PBE gives cubic Cs2AgMoCl6 in Fm-3m a volume of the unit cell of 1160 Å³ and a number of formula units Z of 4.
GFN1-xTB (tight binding) gives triclinic Al3GaPAs2Sb in P1 a volume of the unit cell (8 atoms) of 183.0 Å³ and a volume per atom of 22.87 Å³.
r2SCAN gives orthorhombic V6CrRu5 in Immm a volume of the unit cell of 314.5 Å³, a number of atoms in the cell of 24 and a volume per atom of 13.11 Å³.
PBEsol gives orthorhombic BiNbO4 in Cmc21 a volume of the unit cell (24 atoms) of 328.5 Å³.
PBE predicts that Mo2AsP in Pmc21 has a volume of the unit cell of 124.3 Å³ and a number of atoms in the cell of 8.
LDA+U gives cubic Sr2ZrHfO6 in Fm-3m a volume of the unit cell of 544.8 Å³ and a number of formula units Z of 4.
r2SCAN+rVV10 predicts that trigonal FeC6Si2N6 in P-3m1 has a volume of the unit cell of 226.2 Å³ and a number of atoms in the cell of 15.
r2SCAN gives hexagonal Mg2SrBr6 in P-62m a volume of the unit cell of 246.8 Å³ and a number of formula units Z of 1.
PBE gives Hf4NbC5 in R-3m a volume of the unit cell (hexagonal axes, Z = 3) of 369.0 Å³.
r2SCAN predicts that rhombohedral ScPt3 in R-3m has a volume of the unit cell (hexagonal axes, Z = 12) of 759.4 Å³ and a volume per atom of 15.82 Å³.
GFN1-xTB (tight binding) predicts that trigonal Ge7Si in P3m1 has a volume of the unit cell of 192.2 Å³ and a number of formula units Z of 1.
r2SCAN gives monoclinic CsPbO(CO3) in Cm a volume of the unit cell (Z = 4) of 493.1 Å³.
HSE06 predicts that Cu2CdSiS4 in P-42m has a volume of the unit cell of 156.6 Å³ and a number of atoms in the cell of 8.
r2SCAN gives tetragonal K5PtCuO2 in P4/mmm a volume of the unit cell (Z = 1) of 258.4 Å³ and a volume per atom of 28.71 Å³.
r2SCAN gives orthorhombic Y2Co3Sn5 in Cmc21 a volume of the unit cell of 789.6 Å³ and a number of atoms in the cell of 40.
SevenNet-0 (machine-learned potential) predicts that rhombohedral LaYO3 in R-3c has a volume of the unit cell (hexagonal axes, 30 atoms) of 475.3 Å³.
PBEsol gives body-centered cubic Au a volume of the unit cell of 34.71 Å³, a number of atoms in the cell of 2 and a volume per atom of 17.36 Å³.
r2SCAN gives cubic MgAgPdZn in F-43m a volume of the unit cell (16 atoms) of 249.2 Å³ and a volume per atom of 15.58 Å³.
r2SCAN predicts that tetragonal ReGaGe in I4mm has a volume of the unit cell (Z = 2) of 86.46 Å³.
MACE-MPA-0 (machine-learned potential) gives tetragonal Co2HfSi2 in I4/mmm a volume of the unit cell of 134.9 Å³ and a number of formula units Z of 2.
r2SCAN predicts that monoclinic Li4CaTeI4 in C2/m has a volume of the unit cell (Z = 2) of 674.2 Å³ and a volume per atom of 33.71 Å³.
SevenNet-l3i5+D3(BJ) (machine-learned potential) gives ZnMg3S3Se in R3m a volume of the unit cell (hexagonal axes) of 536.8 Å³ and a number of atoms in the cell of 24.
r2SCAN predicts that trigonal YZnSn in P3m1 has a volume of the unit cell (9 atoms) of 206.2 Å³ and a volume per atom of 22.91 Å³.
PET-OMAD-S (machine-learned potential) predicts that monoclinic Cu3InGa2Te6 in Cm has a volume of the unit cell (24 atoms) of 669.4 Å³.